Calculated properties

ZnNiLa2O6 (R-3) by PET-OMAD-S (machine-learned potential) → volume of the conventional unit cell (hexagonal axes) 348.3 Å³, number of formula units Z 3, volume per atom 11.61 Å³
Au3Sb2 (Ibam) by PET-OMAD-S (machine-learned potential) → volume of the conventional unit cell 439.9 Å³, number of formula units Z 4
Al5W (R32) by PET-MAD-S 1.6 (machine-learned potential) → volume of the conventional unit cell (hexagonal axes, Z = 3) 271.3 Å³
CuCr3TiTe8 (R3m) by HSE06 hybrid DFT → volume of the conventional unit cell (hexagonal axes) 1033 Å³, number of atoms in the cell 39
CoNiGeSi (Pmm2) by rev-vdW-DF2 (remark: doubtful: it relaxed to a cell whose proportions differ from the given one's by over 8%) → volume of the conventional unit cell (Z = 1) 49.28 Å³
FeGdO3 perovskite by AM05 → volume of the conventional unit cell (Z = 4) 216.2 Å³, volume per atom 10.81 Å³
MnFe2ZnN (P4/mmm) by PET-OMat-S (machine-learned potential) → volume of the conventional unit cell (Z = 1) 54.34 Å³, volume per atom 10.87 Å³
MnNi (Amm2) by SevenNet-l3i5 (machine-learned potential) → volume of the conventional unit cell (Z = 2) 43.33 Å³